Meep, on r²SCAN with the gap of HSE06 predicts that Bi4GeS7 [No. 164] has an extinction ratio of the wire grid at 193 nm of 9.8 dB and a transmittance of the wire-grid polariser at a wavelength of 193 nm of 25 %.